Calculated properties

1. ScCrO3 (space group R3c): PBE+U (remark: other calculations of this phase find no net moment) magnetic moment per formula unit 3.0 μB
2. MoB2O6 (space group P2/c): r2SCAN net moment 0.00 μB per formula unit
3. multilayer Ti2CO2 MXene: r2SCAN+rVV10 net magnetic moment per formula unit 0.00 μB
4. PdCu4 (space group P42/m): r2SCAN net magnetic moment 0.00 μB per formula unit
5. Rb4Nb9O16 (space group Fmm2): r2SCAN total spin moment 0.00 μB/formula unit
6. LaPdMnGe2 (space group F222): r2SCAN (remark: another spin order may be lower) magnetic moment 4.15 μB per formula unit
7. Li2MgC3 (space group P-4n2): r2SCAN net moment 0.00 μB per formula unit
8. ScHf3N (space group Pmn21): r2SCAN magnetic moment 0.00 μB per formula unit
9. TiMnFe2Ir2Al2 (space group P-4m2): rSCAN (remark: another spin order may be lower) net moment per formula unit 7.23 μB
10. MgTaN2 (space group R-3m): r2SCAN magnetic moment 0.00 μB per formula unit
11. Sr2ErTaO6 (space group P21/c): r2SCAN (remark: 4f moments left out) total magnetic moment 0.00 μB per formula unit
12. MnVRh2 (space group P4/mmm): LDA (remark: not the ground state) magnetic moment 1.77 μB/formula unit